Formula & Symmetry & experimental value & Theory & Result \\
\hline
Cl8Li2RbRu & P-1 & - & r²SCAN+rVV10 shifted to the HSE06 gap & refractive index at 589 nm (at 28° from a) 1.41; refractive index at 589 nm (at 20° from c) 1.59; refractive index at 589 nm (nearly perpendicular to the ac plane) 2.08 \\
LiNbCl6 & R-3 & - & r²SCAN+rVV10 shifted to the HSE06 gap & refractive index at 589 nm (across c) 2.31; refractive index at 589 nm (along c) 2.35 \\
FeAl$_2$O$_4$ & Imma, No. 74 & FeAl2O4 (hercynite, Fd-3m): refractive index 1.835 (at 589 nm), refractive index 1.8 (at 589 nm) & r²SCAN+U shifted to the HSE06 gap & refractive index at 589 nm (along a) 1.85; refractive index at 589 nm (along b) 1.85; refractive index at 589 nm (along c) 1.84 \\
BaLaAuTe$_2$S & Cmcm, No. 63 & - & r²SCAN+rVV10 shifted to the HSE06 gap & refractive index at 589 nm (along a) 3.35; refractive index at 589 nm (along b) 3.50; refractive index at 589 nm (along c) 3.22 \\
LaScTeO$_6$ & P$\bar{3}$1c, No. 163 & - & r²SCAN shifted to the HSE06 gap & refractive index at 589 nm (across c) 1.93; refractive index at 589 nm (along c) 1.88 \\
NaSr2InCl6 & R3 & - & r²SCAN+rVV10 shifted to the HSE06 gap & refractive index at 589 nm (across c) 1.77; refractive index at 589 nm (along c) 1.76 \\
Tl$_3$PaF$_7$ & Cm, No. 8 & - & r²SCAN shifted to the HSE06 gap & refractive index at 589 nm (nearly perpendicular to the bc plane) 1.77; refractive index at 589 nm (along b) 1.81; refractive index at 589 nm (at 9° from c) 1.89 \\
Sr$_5$P$_8$ & C2/m, No. 12 & - & r²SCAN+rVV10 shifted to the HSE06 gap & refractive index at 589 nm (nearly perpendicular to the ab plane) 3.37; refractive index at 589 nm (at 7° from a) 3.44; refractive index at 589 nm (along b) 3.45 \\
Cs$_2$CrCl$_4$F$_2$ & C2/m, No. 12 & - & r²SCAN+U+rVV10 shifted to the HSE06 gap & refractive index at 589 nm (at 40° from a) 1.84; refractive index at 589 nm (at 29° from c) 2.04; refractive index at 589 nm (along b) 2.11 \\
PbMg$_3$Br$_8$ & R$\bar{3}$m, No. 166 & - & r²SCAN shifted to the HSE06 gap+SOC & refractive index at 589 nm (across c) 2.05; refractive index at 589 nm (along c) 1.97 \\
NbOF$_3$ & P2$_1$2$_1$2$_1$, No. 19 & - & r²SCAN shifted to the HSE06 gap & refractive index at 589 nm (along a) 1.78; refractive index at 589 nm (along b) 1.88; refractive index at 589 nm (along c) 1.81 \\
NaNiInCl6 & P-31c & - & r²SCAN+U shifted to the HSE06 gap & refractive index at 589 nm (across c) 1.81; refractive index at 589 nm (along c) 1.78 \\
C$_{16}$H$_{30}$NiO$_6$ & P$\bar{1}$, No. 2 & - & r²SCAN+rVV10 shifted to the HSE06 gap & refractive index at 589 nm (at 48° from a) 1.54; refractive index at 589 nm (at 45° from c) 1.70; refractive index at 589 nm (at 43° from a) 1.77 \\
Cs4RbNp3O12 & Immm & - & r²SCAN shifted to the HSE06 gap & refractive index at 589 nm (along a) 1.99; refractive index at 589 nm (along b) 1.96; refractive index at 589 nm (along c) 1.95 \\
BiSbSe3 & Pnma & - & r²SCAN+rVV10 shifted to the HSE06 gap & refractive index at 589 nm (along a) 4.97; refractive index at 589 nm (along b) 5.45; refractive index at 589 nm (along c) 4.80 \\
SrFeIrO$_5$ & P$\bar{1}$, No. 2 & - & r²SCAN+U shifted to the HSE06 gap & refractive index at 589 nm (at 38° from c) 3.11; refractive index at 589 nm (at 52° from a) 2.75; refractive index at 589 nm (at 41° from a) 3.18 \\
Ba$_2$IrO$_5$ & Pnma, No. 62 & - & r²SCAN shifted to the HSE06 gap & refractive index at 589 nm (along a) 3.01; refractive index at 589 nm (along b) 3.04; refractive index at 589 nm (along c) 2.85 \\
RbCo(SO$_4$)$_2$ & P$\bar{1}$, No. 2 & - & r²SCAN+U shifted to the HSE06 gap & refractive index at 589 nm (at 54° from c) 1.77; refractive index at 589 nm (at 45° from b) 1.84; refractive index at 589 nm (at 36° from a) 2.08 \\
V$_3$(PO$_4$)$_2$ & P$\bar{1}$, No. 2 & - & r²SCAN+U shifted to the HSE06 gap & refractive index at 589 nm (at 50° from c) 1.78; refractive index at 589 nm (at 17° from b) 1.80; refractive index at 589 nm (at 42° from c) 1.81 \\
Mo(PO$_4$)F & C2/m, No. 12 & - & r²SCAN+U shifted to the HSE06 gap & refractive index at 589 nm (at 18° from c) 1.80; refractive index at 589 nm (at 10° from a) 2.01; refractive index at 589 nm (along b) 2.10 \\
ordered Sr$_{0.5}$Ca$_{1.5}$Si & Pmc2$_1$, No. 26 & - & r²SCAN shifted to the HSE06 gap & refractive index at 589 nm (along a) 4.11; refractive index at 589 nm (along b) 5.04; refractive index at 589 nm (along c) 4.69 \\
Ca$_2$SnO$_4$ & Pccn, No. 56 & - & r²SCAN shifted to the HSE06 gap & refractive index at 589 nm (along a) 1.87; refractive index at 589 nm (along b) 1.88; refractive index at 589 nm (along c) 1.89 \\
CsCuRhF$_6$ & Imma, No. 74 & - & r²SCAN shifted to the HSE06 gap & refractive index at 589 nm (along a) 1.70; refractive index at 589 nm (along b) 1.69; refractive index at 589 nm (along c) 1.68 \\
KLaSiS$_4$ & P2$_1$, No. 4 & - & r²SCAN+rVV10 shifted to the HSE06 gap & refractive index at 589 nm (nearly perpendicular to the ab plane) 2.21; refractive index at 589 nm (along b) 2.25; refractive index at 589 nm (at 6° from a) 2.30 \\